First-principles data

With DFT (r2SCAN), we obtain for BaLaMg2Rh [P4/mmm, tetragonal] a DOS at E_F of 0.62 per eV per atom.